PBEsol run on Cs2F2H4K3Na (C2), +1.5% biaxial strain in (001), no Poisson relaxation finished: lowest zone-center optical phonon frequency (negative if imaginary) = -55.30 cm-1, ε_∞ (isotropic average) = 2.682, static refractive index n(0) averaged over directions = 1.638
PET-OMat-S (machine-learned potential) run on AgAl5CuPt (P4mm) finished: lowest zone-center optical phonon frequency (negative if imaginary) = 26.24 cm-1
PBEsol run on Ru5Si4Ti (P4/mmm) finished: lowest zone-center optical phonon frequency (negative if imaginary) = 64.04 cm-1
r2SCAN run on FrGaO2 (I-42d), -1.2% biaxial strain parallel to (001) finished: lowest zone-center optical phonon frequency (negative if imaginary) = 41.77 cm-1, ε_∞ (isotropic average) = 3.523, static refractive index n(0) averaged over directions = 1.877, optical anisotropy Δn (n_e − n_o) = -0.006